Simulation summary

At the PET-OMat-S (machine-learned potential) level, TiWC2 (space group R-3m, #166) shows a volume of the conventional unit cell (hexagonal axes) of 123.8 Å³ and a number of atoms in the cell of 12.

At the DFT-r2SCAN level, Ta5Cr (space group P-3m1, #164) shows a unit cell volume of 101.9 Å³, a number of atoms in the cell of 6 and a volume per atom of 16.98 Å³.

At the PET-OMAD-S (machine-learned potential) level, CdIn2SiAs2P2 (space group Fmm2) shows a unit cell volume (Z = 4) of 783.4 Å³.

According to Hartree-Fock, SrNbNO2 (space group P4mm, #99) (remark: doubtful: it relaxed to a cell whose proportions differ from the given one's by over 8%) has a unit cell volume of 74.85 Å³, a number of atoms in the cell of 5 and a volume per atom of 14.97 Å³.

At the DFT-PBEsol level, ScAl (space group P2_1/m, #11) shows a unit cell volume of 78.63 Å³ and a number of formula units Z of 2.

According to DFT-HSE06, Mg2YSi2 (space group P4/mmm, #123) has a unit cell volume (Z = 1) of 100.4 Å³.

According to DFT-HSE06, Ta2Ti3Ge (space group R-3m, #166) has a unit-cell volume (hexagonal axes, 18 atoms) of 301.5 Å³.

At the GFN1-xTB (tight binding) level, Ti3S3Se2Te (space group P3m1, #156) (remark: doubtful: it relaxed to a cell whose proportions differ from the given one's by over 8%) shows a unit cell volume of 161.2 Å³ and a number of atoms in the cell of 9.

According to DFT-PBEsol, LaPt2Zn3 (space group P6/mmm, #191) has a unit cell volume of 106.2 Å³, a number of atoms in the cell of 6 and a volume per atom of 17.69 Å³.

According to DFT-HSE06, Ga7Ti8IrO28 (space group P1, #1) has a unit cell volume (Z = 1) of 561.0 Å³ and a volume per atom of 12.75 Å³.

According to DFT-r2SCAN, Ca3ZnAl3Ge2 (space group P-62m, #189) has a unit cell volume of 187.1 Å³ and a number of atoms in the cell of 9.

According to DFT-r2SCAN, GeS2 (space group I-42d, #122) has a conventional cell volume of 290.6 Å³ and a number of formula units Z of 4.

At the DFT-PBEsol level, ordered YSi0.75Ge0.25 (space group Cm, #8) shows a unit cell volume (16 atoms) of 340.7 Å³.

According to DFT-r2SCAN, Ti2TaVN2 (space group P4mm, #99) has a unit-cell volume of 71.61 Å³, a number of formula units Z of 1 and a volume per atom of 11.93 Å³.

According to PET-MAD-S 1.6 (machine-learned potential), ordered Hf0.25Zr0.75 (space group P6_3/mmc, #194) has a unit cell volume of 186.9 Å³ and a number of atoms in the cell of 8.

At the DFT-PBEsol level, Ti3V3Al2C4 (space group P-3m1) shows a conventional cell volume (Z = 1) of 138.7 Å³.